First-principles data

[r2SCAN+rVV10] Sn(OH)Br [P212121]: magnetic moment per formula unit = 0.00 μB
[PBE] RuCrSrBaO₆ [F4̄3m, #216]: magnetic moment per formula unit = 0.00 μB
[HSE06@PBE] RuLaBa₂O₆ [P1̄, #2] (remark: another spin order may be lower): magnetic moment per formula unit = 3.0 μB
[r2SCAN+U] Co₂Fr₅O₇ [Fmm2, #42]: magnetic moment per formula unit = 0.00 μB
[PBEsol] Cu₃GeO₄ [Pmn2₁, #31]: magnetic moment per formula unit = 0.97 μB
[r2SCAN] LiPuO₆As [P1̄, #2]: magnetic moment per formula unit = 2.00 μB
[r2SCAN+rVV10] cesium hexachloroiridate(IV) (Cs₂IrCl₆) [Fm3̄m, #225]: magnetic moment per formula unit = 1.01 μB
[r2SCAN] ScHf4N5 [C2/m]: magnetic moment per formula unit = 0.00 μB
[HSE06] TiMg₆O₈ [Fm3̄m, #225]: magnetic moment per formula unit = 0.00 μB
[r2SCAN+U] MnBO₃ [R3̄, #148]: magnetic moment per formula unit = 4.0 μB
[r2SCAN] Pt₂MnLu₂ [C2/c, #15]: magnetic moment per formula unit = 0.00 μB
[r2SCAN+rVV10] AgYS₂ [I4₁md, #109]: magnetic moment per formula unit = 0.00 μB
[r2SCAN+U] NpLiNa₂Br₆ [R3, #146]: magnetic moment per formula unit = 4.0 μB
[r2SCAN+U] CdFe6In6SnO21 [P63/m]: magnetic moment per formula unit = 0.00 μB
[r2SCAN+rVV10] SnGe₂S₃ [Pmn2₁, #31]: magnetic moment per formula unit = 0.00 μB
[r2SCAN+U] Fe₄O₁₀B₃ [P1, #1]: magnetic moment per formula unit = 1.00 μB
[r2SCAN] MoZr₂Y₁₂CaO₂₄ [P1̄, #2] (remark: the magnetic order is undecided): magnetic moment per formula unit = 4.0 μB
[HSE06] Ga₂Cr₂YC [P4/mmm, #123] (remark: another spin order may be lower): magnetic moment per formula unit = 3.87 μB
[r2SCAN] AlFe₈Nb₃ [P3m1, #156] (remark: the magnetic order is undecided): magnetic moment per formula unit = 16.16 μB
[PBEsol] beta-manganese dioxide [P4₂/mnm, #136] (remark: not the ground state): magnetic moment per formula unit = 2.98 μB
[r2SCAN+rVV10] WRuNbTe₆ [P1̄, #2]: magnetic moment per formula unit = 0.00 μB
[r2SCAN] ZrCrKS₄ [Pm, #6]: magnetic moment per formula unit = 0.00 μB
[r2SCAN+U] Ag3Ga3W2O12 [Ia-3d]: magnetic moment per formula unit = 0.00 μB
[LDA (VWN)] RuCo3Ni2 [P3m1] (remark: another spin order may be lower): magnetic moment per formula unit = 5.62 μB
[r2SCAN+U] TiMnBa₂O₆ [R3̄m, #166]: magnetic moment per formula unit = 0.00 μB
[PBE] sodium hexachloromolybdate(III) (Na₃MoCl₆) [P3̄1c, #163]: magnetic moment per formula unit = 0.00 μB
[r2SCAN+rVV10] VPu₂K₂S₆ [C2/m, #12]: magnetic moment per formula unit = 11.0 μB
[r2SCAN] KSnAs [P-43m]: magnetic moment per formula unit = 0.00 μB
[HSE06] CuAu-ordered AlInAs₂ [P4̄m2, #115]: magnetic moment per formula unit = 0.00 μB
[r2SCAN] Fe2CoGa [P4/mmm]: magnetic moment per formula unit = 0.00 μB
[HSE06+D3] PbKF₃ [R3c, #161]: magnetic moment per formula unit = 0.00 μB
[r2SCAN+U] CoKO₂ [P2₁, #4]: magnetic moment per formula unit = 0.00 μB